Calculated properties

According to r2SCAN, the (30-31) surface plane of Ag<sub>2</sub>BaPd<sub>3</sub> (space group P6/mmm, no. 191) has a surface energy of 1.09 J/m2.

At the r²SCAN+U level, the (111) surface of Ba4MnTaO8 (space group Cmmm) (ending in O over 2 Ba) shows a surface energy of 0.88 J/m2.

At the r2SCAN level, the (001) surface plane of B<sub>2</sub>BaO<sub>7</sub>Sb<sub>2</sub> (space group Cmcm, no. 63) shows a surface energy of 0.04 J/m2.

According to r²SCAN+U, the (010) surface plane of CaCoO<sub>8</sub>P<sub>2</sub>Sr (space group P-1, no. 2) (O termination above O (out of PO), half a layer of O, P (out of PO) and Co) has a surface energy of 0.94 J/m2.

According to r2SCAN, the (100) surface plane of AlAsO<sub>4</sub> (space group I-4, no. 82) has a surface energy of 1.01 J/m2.

According to r2SCAN, the (001) surface of FeSb2 (space group Pnnm) has a surface energy of 0.95 J/m2.

At the r2SCAN level, the (100) surface plane of ordered W<sub>0.5</sub>Mo<sub>0.5</sub>Tc (space group Fm-3m, no. 225) shows a surface energy of 3.03 J/m2.

According to r²SCAN+rVV10, the (20-3) surface plane of F<sub>8</sub>S (space group C2/m, no. 12) has a surface energy of 0.09 J/m2.

At the r2SCAN level, the (010) surface plane of wurtzite-kesterite Ag<sub>2</sub>S<sub>4</sub>SiZn shows a surface energy of 0.28 J/m2.

At the r2SCAN level, the (10-10) surface plane of IrMn<sub>3</sub> (space group P6<sub>3</sub>/mmc, no. 194) shows a surface energy of 1.75 J/m2.

At the r2SCAN level, the (10-1) surface plane of BaMo<sub>3</sub>O<sub>10</sub> (space group P2<sub>1</sub>/c, no. 14) shows a surface energy of 0.35 J/m2.

According to r2SCAN, the (101) surface plane of GeO<sub>2</sub> (space group Fdd2, no. 43) (remark: perhaps lowered by a distortion) has a surface energy of 0.65 J/m2.

According to PBEsol, the (101) surface of CuGe2As3 (space group Cc) has a surface energy of 0.68 J/m2.

According to r2SCAN, the (130) surface plane of Ce<sub>3</sub>GeTe<sub>2</sub> (space group C2/m, no. 12) has a surface energy of 0.91 J/m2.

According to r2SCAN, the (210) surface of TiB12 (space group Fm-3m) (remark: perhaps lowered by a distortion) has a surface energy of 2.35 J/m2.

At the r2SCAN level, the (010) surface plane of I<sub>2</sub>PdSe (space group P-1, no. 2) (19.0 Å thick) (remark: doubtful: it includes the strain energy of another functional's geometry) shows a surface energy of 0.39 J/m2.

According to PET-OMat-S (machine-learned potential), the (11-20) surface plane of Co<sub>4</sub>IrPt (space group P-3m1, no. 164) (7.8 Å thick) has a surface energy of 2.39 J/m2.

According to r2SCAN, the (101) surface plane of ordered In<sub>0.2</sub>Al<sub>0.8</sub>N (space group P2<sub>1</sub>, no. 4) has a surface energy of 2.42 J/m2.

According to r2SCAN, the (001) surface plane of Li<sub>2</sub>NdPrTe<sub>4</sub> (space group P2/m, no. 10) has a surface energy of 0.35 J/m2.

At the MACE-MPA-0 (machine-learned potential) level, the (110) surface plane of InZnZr<sub>4</sub> (space group C2/m, no. 12) (10.9 Å thick) shows a surface energy of 1.55 J/m2.

According to r2SCAN, the (10-11) surface plane of LaSi<sub>2</sub>SrZn<sub>2</sub> (space group P-3m1, no. 164) (half a layer of La termination above Zn) has a surface energy of 1.14 J/m2.

At the r2SCAN level, the (201) surface plane of LaPt<sub>2</sub>Si<sub>2</sub> (space group P4/nmm, no. 129) shows a surface energy of 1.35 J/m2.

According to r2SCAN, the (100) surface plane of BaO<sub>3</sub> (space group Aea2, no. 41) (O termination above BaO) has a surface energy of 0.44 J/m2.

At the HSE12s level, the (11-20) surface plane of CoGePt (space group P3m1, no. 156) (4.0 Å thick) (remark: doubtful: it includes the strain energy of another functional's geometry) shows a surface energy of 0.45 J/m2.

According to r2SCAN, the (110) surface plane of half-Heusler RhSbTi (RhSbTi termination above RhSbTi) has a surface energy of 1.68 J/m2.

According to r2SCAN, the (10-1) surface plane of N<sub>5</sub>Zr<sub>6</sub> (space group C2/m, no. 12) has a surface energy of 1.60 J/m2.

At the r2SCAN level, the (100) surface of Ca3BN3 (space group P4/mmm) (ending in half a plane of Ca2N over CaBN2) (remark: The ionisation energy lies outside the usual range, so it may be wrong) shows a surface energy of 1.00 J/m2.

According to r²SCAN+D3(BJ), the (100) surface of MgAg2Cu (space group I4/mmm) (6.0 Å film) has a surface energy of 1.44 J/m2.

According to r2SCAN, the (0001) surface plane of CdGe<sub>2</sub>Se<sub>2</sub> (space group P-3m1, no. 164) has a surface energy of 0.40 J/m2.

At the r2SCAN level, the (110) surface of HfMn (space group Pm-3m) shows a surface energy of 1.61 J/m2.

At the r2SCAN level, the (20-1) surface of Hg2Ge2AsP3 (space group C2) (ending in half a plane of P over Hg) shows a surface energy of 0.71 J/m2.

According to r²SCAN+rVV10, the (10-2) surface plane of SnC<sub>6</sub>P<sub>2</sub>H<sub>18</sub>Cl<sub>4</sub> (space group P2<sub>1</sub>/c, no. 14) has a surface energy of 0.13 J/m2.